DFT results

RuOF₃ [P2₁2₁2₁] by DFT-r2SCAN → phonon contribution to the Helmholtz free energy (T = 50 K) 66 meV per atom, phonon contribution to the Helmholtz free energy (T = 100 K) 65 meV per atom, phonon contribution to the Helmholtz free energy (T = 200 K) 55 meV per atom, phonon contribution to the Helmholtz free energy (T = 298 K) 38 meV per atom, phonon contribution to the Helmholtz free energy (T = 600 K) -50 meV per atom, phonon contribution to the Helmholtz free energy (T = 1000 K) -222 meV per atom
HoIrGe₂ [Immm] by DFT-r2SCAN → phonon contribution to the Helmholtz free energy (T = 50 K) 27 meV per atom, phonon contribution to the Helmholtz free energy (T = 100 K) 22 meV per atom, phonon contribution to the Helmholtz free energy (T = 200 K) 0.0 meV per atom, phonon contribution to the Helmholtz free energy (T = 298 K) -33 meV per atom, phonon contribution to the Helmholtz free energy (T = 600 K) -178 meV per atom, phonon contribution to the Helmholtz free energy (T = 1000 K) -429 meV per atom
C₅H₁₀N₂O [Cc] by r2SCAN+rVV10 → phonon contribution to the Helmholtz free energy (T = 50 K) 231 meV per atom, phonon contribution to the Helmholtz free energy (T = 100 K) 230 meV per atom, phonon contribution to the Helmholtz free energy (T = 200 K) 224 meV per atom, phonon contribution to the Helmholtz free energy (T = 298 K) 215 meV per atom, phonon contribution to the Helmholtz free energy (T = 600 K) 171 meV per atom, phonon contribution to the Helmholtz free energy (T = 1000 K) 78 meV per atom
Cu6MnTaSe8 [F-43m] by DFT-r2SCAN → phonon contribution to the Helmholtz free energy (T = 50 K) 28 meV per atom, phonon contribution to the Helmholtz free energy (T = 100 K) 23 meV per atom, phonon contribution to the Helmholtz free energy (T = 200 K) 1 meV per atom, phonon contribution to the Helmholtz free energy (T = 298 K) -32 meV per atom, phonon contribution to the Helmholtz free energy (T = 600 K) -176 meV per atom, phonon contribution to the Helmholtz free energy (T = 1000 K) -427 meV per atom
Rb2TeSe2 [Cmc21] by r2SCAN+rVV10 → phonon contribution to the Helmholtz free energy (T = 50 K) 15 meV per atom, phonon contribution to the Helmholtz free energy (T = 100 K) 6 meV per atom, phonon contribution to the Helmholtz free energy (T = 200 K) -27 meV per atom, phonon contribution to the Helmholtz free energy (T = 298 K) -72 meV per atom, phonon contribution to the Helmholtz free energy (T = 600 K) -255 meV per atom, phonon contribution to the Helmholtz free energy (T = 1000 K) -557 meV per atom
Co₂(TeO₃)Cl₂ [P2₁/m] by r2SCAN+U+rVV10 → phonon contribution to the Helmholtz free energy (T = 50 K) 51 meV per atom, phonon contribution to the Helmholtz free energy (T = 100 K) 48 meV per atom, phonon contribution to the Helmholtz free energy (T = 200 K) 35 meV per atom, phonon contribution to the Helmholtz free energy (T = 298 K) 12 meV per atom, phonon contribution to the Helmholtz free energy (T = 600 K) -96 meV per atom, phonon contribution to the Helmholtz free energy (T = 1000 K) -297 meV per atom
La₂SiO₄Te [Pbcm] by DFT-r2SCAN → phonon contribution to the Helmholtz free energy (T = 50 K) 63 meV per atom, phonon contribution to the Helmholtz free energy (T = 100 K) 60 meV per atom, phonon contribution to the Helmholtz free energy (T = 200 K) 47 meV per atom, phonon contribution to the Helmholtz free energy (T = 298 K) 26 meV per atom, phonon contribution to the Helmholtz free energy (T = 600 K) -76 meV per atom, phonon contribution to the Helmholtz free energy (T = 1000 K) -265 meV per atom
TbMoO₄F [P2₁/c] by DFT-r2SCAN → phonon contribution to the Helmholtz free energy (T = 50 K) 66 meV per atom, phonon contribution to the Helmholtz free energy (T = 100 K) 64 meV per atom, phonon contribution to the Helmholtz free energy (T = 200 K) 53 meV per atom, phonon contribution to the Helmholtz free energy (T = 298 K) 34 meV per atom, phonon contribution to the Helmholtz free energy (T = 600 K) -60 meV per atom, phonon contribution to the Helmholtz free energy (T = 1000 K) -240 meV per atom
lithium tetrachlorozincate [Fd3̄m] by DFT-r2SCAN → phonon contribution to the Helmholtz free energy (T = 50 K) 34 meV per atom, phonon contribution to the Helmholtz free energy (T = 100 K) 31 meV per atom, phonon contribution to the Helmholtz free energy (T = 200 K) 13 meV per atom, phonon contribution to the Helmholtz free energy (T = 298 K) -15 meV per atom, phonon contribution to the Helmholtz free energy (T = 600 K) -142 meV per atom, phonon contribution to the Helmholtz free energy (T = 1000 K) -371 meV per atom
CaO2 [Immm] by DFT-r2SCAN → phonon contribution to the Helmholtz free energy (T = 50 K) 61 meV per atom, phonon contribution to the Helmholtz free energy (T = 100 K) 60 meV per atom, phonon contribution to the Helmholtz free energy (T = 200 K) 51 meV per atom, phonon contribution to the Helmholtz free energy (T = 298 K) 34 meV per atom, phonon contribution to the Helmholtz free energy (T = 600 K) -56 meV per atom, phonon contribution to the Helmholtz free energy (T = 1000 K) -232 meV per atom
ordered Sr₀.₅Ca₀.₅TiN₂ [P4mm] by DFT-r2SCAN → phonon contribution to the Helmholtz free energy (T = 50 K) 66 meV per atom, phonon contribution to the Helmholtz free energy (T = 100 K) 65 meV per atom, phonon contribution to the Helmholtz free energy (T = 200 K) 56 meV per atom, phonon contribution to the Helmholtz free energy (T = 298 K) 39 meV per atom, phonon contribution to the Helmholtz free energy (T = 600 K) -49 meV per atom, phonon contribution to the Helmholtz free energy (T = 1000 K) -220 meV per atom
Tc₅Si₃ [I4/mcm] by DFT-r2SCAN → phonon contribution to the Helmholtz free energy (T = 50 K) 43 meV per atom, phonon contribution to the Helmholtz free energy (T = 100 K) 40 meV per atom, phonon contribution to the Helmholtz free energy (T = 200 K) 27 meV per atom, phonon contribution to the Helmholtz free energy (T = 298 K) 3 meV per atom, phonon contribution to the Helmholtz free energy (T = 600 K) -109 meV per atom, phonon contribution to the Helmholtz free energy (T = 1000 K) -317 meV per atom
NaNd₃GeS₇ [P6₃] by DFT-r2SCAN → phonon contribution to the Helmholtz free energy (T = 50 K) 37 meV per atom, phonon contribution to the Helmholtz free energy (T = 100 K) 34 meV per atom, phonon contribution to the Helmholtz free energy (T = 200 K) 17 meV per atom, phonon contribution to the Helmholtz free energy (T = 298 K) -9 meV per atom, phonon contribution to the Helmholtz free energy (T = 600 K) -132 meV per atom, phonon contribution to the Helmholtz free energy (T = 1000 K) -354 meV per atom
FeP₃O₁₁ [C2/c] by r2SCAN+U → phonon contribution to the Helmholtz free energy (T = 50 K) 97 meV per atom, phonon contribution to the Helmholtz free energy (T = 100 K) 96 meV per atom, phonon contribution to the Helmholtz free energy (T = 200 K) 89 meV per atom, phonon contribution to the Helmholtz free energy (T = 298 K) 76 meV per atom, phonon contribution to the Helmholtz free energy (T = 600 K) 6 meV per atom, phonon contribution to the Helmholtz free energy (T = 1000 K) -137 meV per atom
ErFe₂B₂ [I4/mmm] by DFT-r2SCAN → phonon contribution to the Helmholtz free energy (T = 50 K) 58 meV per atom, phonon contribution to the Helmholtz free energy (T = 100 K) 56 meV per atom, phonon contribution to the Helmholtz free energy (T = 200 K) 46 meV per atom, phonon contribution to the Helmholtz free energy (T = 298 K) 27 meV per atom, phonon contribution to the Helmholtz free energy (T = 600 K) -67 meV per atom, phonon contribution to the Helmholtz free energy (T = 1000 K) -248 meV per atom
ordered Cd₀.₅Zn₀.₅Te₀.₅Se₀.₅ [I2₁2₁2₁] by r2SCAN+rVV10 → phonon contribution to the Helmholtz free energy (T = 50 K) 22 meV per atom, phonon contribution to the Helmholtz free energy (T = 100 K) 15 meV per atom, phonon contribution to the Helmholtz free energy (T = 200 K) -12 meV per atom, phonon contribution to the Helmholtz free energy (T = 298 K) -50 meV per atom, phonon contribution to the Helmholtz free energy (T = 600 K) -211 meV per atom, phonon contribution to the Helmholtz free energy (T = 1000 K) -484 meV per atom